Calculated properties

When YScZr2Sb2 (I4mm) is calculated with r2SCAN, the field gradient Vzz (Zr) is -1.40 ×10²¹ V/m², the field gradient's asymmetry (Zr) is 0.97, the quadrupole coupling size (Zr) is 5.96 MHz and the highest NQR line (Zr) is 1.59 MHz.

We ran r2SCAN+rVV10 on K3TlNp2Te6 (C2/m) and found that its field gradient Vzz (Tl) is -1.10 ×10²¹ V/m² and its field gradient's asymmetry (Tl) is 0.92.